Computed values

| Compound | Symmetry | Theory | Result |
|---|---|---|---|
| trigonal Li₄Mg₃GeAs₂ | No. 156 | hybrid DFT (HSE06) | theoretical least direct gap 1.78 eV |
| cubic potassium hexabromostannate | No. 225 | r2SCAN+rVV10 | net magnetic moment 0.0 μB per atom |
| ReTeSe | P-1 | r2SCAN+rVV10 | volume 23 Å³ per atom |
| Cs3(HF2)2I | Amm2 | hybrid DFT (HSE06) | theoretical band gap 4.5 eV |